| Crystal | Symmetry | Functional | Result |
|---|---|---|---|
| Ba2Pt | P42/mnm | DFT-r2SCAN | mean Bader charge (Ba) 0.94 e; mean Bader charge (Pt) -1.88 e |
| CaCo₂RhSi₂ | Imma, orthorhombic | DFT-r2SCAN | mean Bader charge (Ca) 1.38 e; mean Bader charge (Co) -0.54 e; mean Bader charge (Rh) -0.92 e; mean Bader charge (Si) 0.31 e |
| Fr₂CuAsS₄ | P1̄, triclinic | r²SCAN+rVV10 | mean Bader charge (Fr) 0.82 e; mean Bader charge (Cu) 0.53 e; mean Bader charge (As) 1.16 e; mean Bader charge (S) -0.83 e |
| NaLiF2 | R-3m | DFT-r2SCAN | mean Bader charge (Na) 0.88 e; mean Bader charge (Li) 0.92 e; mean Bader charge (F) -0.90 e |
| C₈H₁₄CdO₁₂ | P1̄, triclinic | r²SCAN+rVV10 | mean Bader charge (Cd) 1.44 e; mean Bader charge (H) 0.49 e; mean Bader charge (C) 0.83 e; mean Bader charge (O) -1.25 e |
| Pd₆BAs₂ | P2₁/c, monoclinic | DFT-r2SCAN | mean Bader charge (Pd) -0.08 e; mean Bader charge (B) 0.33 e; mean Bader charge (As) 0.06 e |
| Hg₂PdBr₈ | C2/m, monoclinic | r²SCAN+rVV10 | mean Bader charge (Hg) 0.72 e; mean Bader charge (Pd) 0.68 e; mean Bader charge (Br) -0.26 e |
| AmCl₃ (americium trichloride) | P6₃/m, hexagonal | DFT-r2SCAN | mean Bader charge (Am) 2.05 e; mean Bader charge (Cl) -0.68 e |